Computed values

URhB$_4$ (No. 65)
functional: r²SCAN
unit cell volume: 247.7 Å³
number of atoms in the cell: 24
volume per atom: 10.32 Å³